When Ca2Sr2SO3 [Imm2, no. 44] is calculated with r2SCAN meta-GGA, the cell volume is 293.8 Å³ and the number of atoms in the cell is 16. When CuBaSF [P4/nmm, no. 129] is calculated with DFT (PBEsol), the volume of the conventional unit cell (8 atoms) is 145.9 Å³ and the volume per atom is 18.24 Å³. When C8H18N2Se4 [C2/m] is calculated with r2SCAN+D3(BJ)-ATM, the volume of the conventional unit cell is 756.5 Å³ and the number of atoms in the cell is 64. We ran PET-OMat-S (machine-learned potential) on ZnNi2Ti [P4/mmm, no. 123] and found that its unit cell volume (Z = 1) is 51.23 Å³ and its volume per atom is 12.81 Å³. We ran DFT (PBE) on LaSbTe3 [P21/m, no. 11] and found that its unit cell volume is 335.3 Å³, its number of atoms in the cell is 10 and its volume per atom is 33.53 Å³. We ran r2SCAN meta-GGA on SnGe3Si [Imm2] and found that its cell volume is 489.0 Å³, its number of formula units Z is 4 and its volume per atom is 24.45 Å³. When Pt3PdS4 [C2/m, no. 12] is calculated with HSE06 hybrid DFT, the unit-cell volume is 270.4 Å³, the number of atoms in the cell is 16 and the volume per atom is 16.90 Å³. We ran B3LYP on δ-Y2S3 [P21/m, no. 11] and found that its cell volume is 742.2 Å³, its number of atoms in the cell is 30 and its volume per atom is 24.74 Å³. When CoCuF5 [Immm, no. 71] is calculated with r2SCAN+U, the unit cell volume (Z = 2) is 179.6 Å³. We ran DFT (PBEsol) on orthorhombic BaGe2 and found that its volume of the conventional unit cell is 693.1 Å³ and its number of atoms in the cell is 24. When NiSi2 [Fm-3m, no. 225] is calculated with vdW-DF3-opt2, the unit cell volume is 159.2 Å³ and the number of atoms in the cell is 12. When V2NbCu3 [P4/mmm] is calculated with HSEsol, the cell volume V is 77.29 Å³ and the number of formula units Z is 1. When SrPdPb [Pnma] is calculated with r2SCAN meta-GGA, the conventional cell volume is 312.6 Å³ and the number of formula units Z is 4. We ran r2SCAN meta-GGA on In2PtLi [Fm-3m, no. 225] and found that its volume of the unit cell is 280.0 Å³ and its number of formula units Z is 4. When CoYSi [P4/nmm, no. 129] is calculated with r2SCAN meta-GGA, the unit cell volume is 104.0 Å³ and the number of atoms in the cell is 6. When CuNb3 [Pm-3n, no. 223] is calculated with r2SCAN meta-GGA, the unit cell volume is 132.9 Å³ and the number of atoms in the cell is 8.